{"formula": "BaAg2SiTe2Se2", "sg": "C2", "xc": "r2SCAN+rVV10", "occupation n_4d per Ag atom": 9.9, "barycentre of the filled part of the Ag 4d band referenced to the valence band edge Ev [eV]": -4.54, "occupation n_5p per Ba atom": 6.0, "barycentre of the filled part of the Ba 5p band referenced to the valence band edge Ev [eV]": -13.98, "occupation n_3p per Si atom": 2.4, "occupation n_5s per Te atom": 1.8}
{"formula": "Rb4LiPa3Te8", "sg": "#166", "xc": "r2SCAN+rVV10", "occupation n_4p per Rb atom": 6.0, "normalized first moment of the occupied Rb 4p projected density of states about EF [eV]": -12.35, "occupation n_6d per Pa atom": 2.4, "occupation n_5f per Pa atom": 1.9, "normalized first moment of the occupied Pa 5f projected density of states about EF [eV]": -0.80, "occupation n_5s per Te atom": 1.7}
{"formula": "K2Tl2CrCl6", "sg": "#12", "xc": "r2SCAN+U+rVV10", "occupation n_3p per K atom": 6.0, "barycentre of the filled part of the K 3p band referenced to the valence band edge Ev [eV]": -13.33, "occupation n_6s per Tl atom": 1.9, "barycentre of the filled part of the Tl 6s band referenced to the valence band edge Ev [eV]": -4.58, "occupation n_6p per Tl atom": 0.8, "occupation n_3d per Cr atom": 4.6}
{"formula": "Mg2GaAs", "sg": "#166", "xc": "r²SCAN", "occupation n_4s per Ga atom": 1.2, "normalized first moment of the occupied Ga 4s projected density of states about EF [eV]": -6.14, "occupation n_4p per Ga atom": 2.5, "normalized first moment of the occupied Ga 4p projected density of states about EF [eV]": -2.57, "occupation n_4s per As atom": 1.8, "normalized first moment of the occupied As 4s projected density of states about EF [eV]": -11.62}